| crystal | symmetry | method | result |
|---|---|---|---|
| Y₄Pt₃Si | Pmm2 | r2SCAN | partial DOS of Y 4d states at EF per eV and Y atom 0.72; partial DOS of Pt 5d states at EF per eV and Pt atom 0.13; partial DOS of Si 3p states at EF per eV and Si atom 0.48 |
| K₄NaF₆ | R3̄c | r2SCAN | partial DOS of F 2p states at EF per eV and F atom 1.67 |
| CaCoZn11 | C2/m | r2SCAN | partial DOS of Ca 3d states at EF per eV and Ca atom 0.63; partial DOS of Co 3d states at EF per eV and Co atom 1.06; partial DOS of Zn 3d states at EF per eV and Zn atom 0.008 |
| ScZr₃P₄ | P2/c | r2SCAN | partial DOS of Sc 3d states at EF per eV and Sc atom 0.39; partial DOS of Zr 4d states at EF per eV and Zr atom 0.69; partial DOS of P 3p states at EF per eV and P atom 0.12 |
| La₁₂ZrCo₇ | R3̄ | r2SCAN | partial DOS of La 5d states at EF per eV and La atom 0.95; partial DOS of La 4f states at EF per eV and La atom 0.096; partial DOS of Zr 4d states at EF per eV and Zr atom 0.96; partial DOS of Co 3d states at EF per eV and Co atom 0.45 |
| In2GaBi | P21/m | r2SCAN+rVV10 | partial DOS of In 5s states at EF per eV and In atom 0.085; partial DOS of In 5p states at EF per eV and In atom 0.34; partial DOS of Ga 4s states at EF per eV and Ga atom 0.087; partial DOS of Ga 4p states at EF per eV and Ga atom 0.31; partial DOS of Bi 6s states at EF per eV and Bi atom 0.039; partial DOS of Bi 6p states at EF per eV and Bi atom 0.50 |
| La₆N₅ | C2/m | r2SCAN | partial DOS of La 5d states at EF per eV and La atom 0.47; partial DOS of La 4f states at EF per eV and La atom 0.047; partial DOS of N 2p states at EF per eV and N atom 0.042 |
| Zr₄SiC₂S | P6̄m2 | r2SCAN | partial DOS of Zr 4d states at EF per eV and Zr atom 0.57; partial DOS of Si 3p states at EF per eV and Si atom 0.53; partial DOS of C 2p states at EF per eV and C atom 0.11; partial DOS of S 3p states at EF per eV and S atom 0.068 |
| BaCa₂LaCu | P4/mmm | r2SCAN | partial DOS of Ba 5d states at EF per eV and Ba atom 1.42; partial DOS of Ca 3d states at EF per eV and Ca atom 0.69; partial DOS of La 5d states at EF per eV and La atom 1.49; partial DOS of La 4f states at EF per eV and La atom 0.15; partial DOS of Cu 3d states at EF per eV and Cu atom 0.075 |
| Ni3Zn2As | R-3m | r2SCAN | partial DOS of Ni 3d states at EF per eV and Ni atom 0.73; partial DOS of Zn 3d states at EF per eV and Zn atom 0.007; partial DOS of As 4s states at EF per eV and As atom 0.052; partial DOS of As 4p states at EF per eV and As atom 0.39 |
| TiTaNb₄ | C2/m | r2SCAN | partial DOS of Ti 3d states at EF per eV and Ti atom 1.82; partial DOS of Ta 5d states at EF per eV and Ta atom 1.13; partial DOS of Nb 4d states at EF per eV and Nb atom 1.27 |
| Sc3Zn9Ga2 | Immm | r2SCAN | partial DOS of Sc 3d states at EF per eV and Sc atom 1.03; partial DOS of Zn 3d states at EF per eV and Zn atom 0.012; partial DOS of Ga 4s states at EF per eV and Ga atom 0.033; partial DOS of Ga 4p states at EF per eV and Ga atom 0.33 |